Calculated properties

When monoclinic ScIBr₂ [C2/m, No. 12] is calculated with r2SCAN+rVV10, the single-layer electron affinity is 4.11 eV, the layer thickness d (between outermost atomic centres) is 3.40 angstrom, the basal spacing of the crystal is 6.48 angstrom and the shortest interatomic distance between layers is 3.93 angstrom.
When Asᵢ migration in rutile GeO₂ (+5 charge state) is calculated with HSE06 hybrid DFT, the migration energy along [1 0 0] is 1.46 eV.
We ran r2SCAN with spin–orbit coupling on Ti4NbFe [C2/m] and found that its μ₀M_spin is 0.08 T.
When monoclinic ThTi₃O₈ [P2/c, No. 13] is calculated with HSE06 hybrid DFT (remark: without LO-TO splitting), the ω_max(Γ) is 844 cm-1.
When orthorhombic ReFeSi [Ama2, No. 40] is calculated with r2SCAN meta-GGA, the energy of the lowest non-altermagnetic order relative to the lowest altermagnetic order is -9.5 meV per magnetic atom.
When tetragonal Mn₂O(SO₄) [I4₁/amd, No. 141] is calculated with HSE06 hybrid DFT, the mean AM spin splitting at the HSE06 level is 0.067 eV.
We ran r2SCAN meta-GGA on orthorhombic LaAuGa₂Al [Imm2, No. 44] and found that its stiffness coefficient c11 is 141 GPa, its stiffness coefficient c12 is 49.6 GPa, its stiffness coefficient c13 is 71.7 GPa, its stiffness coefficient c22 is 150 GPa, its stiffness coefficient c23 is 71.8 GPa and its stiffness coefficient c33 is 146 GPa.
When monoclinic CaNiSnN₂ [P2₁/m, No. 11] is calculated with r2SCAN meta-GGA (remark: the magnetic order is undecided), the net magnetic moment μ is 0.13 Bohr magnetons per atom.
When orthorhombic Sr(BH₄)₂ [Pbcn, No. 60] is calculated with r2SCAN meta-GGA, the mean force-constant self-term for Sr is 79 N/m, the mean force-constant self-term for B is 507 N/m and the mean force-constant self-term for H is 142 N/m.
We ran PET-OMAD-S (machine-learned potential) on tetragonal Sn₂TiO₄ [P4₂/mbc, No. 135] (+1.5% [110] uniaxial strain) and found that its E_strain is 1.095 meV/atom and its applied uniaxial stress (σ > 0 for tension) is 1.522 GPa.
When rutile NiF2 [P42/mnm] is calculated with BLYP, the a-axis length is 4.764 angstrom and the lattice constant c is 3.126 angstrom. In the lab, it shows a = 4.651, c = 3.084 Å (tetragonal).
We ran r2SCAN+U+rVV10 on BaCa2MnCl8 [P2/m] and found that its formation energy is -2.45 eV atom⁻¹.